At the r2SCAN+rVV10 level, cubic antiperovskite K3OI shows a phonon free energy at 50 K of 23 meV/atom, a phonon free energy at 100 K of 16 meV/atom, a phonon free energy at 200 K of -10 meV/atom, a phonon free energy at 298 K of -48 meV/atom, a phonon free energy at 600 K of -208 meV/atom and a phonon free energy at 1000 K of -479 meV/atom.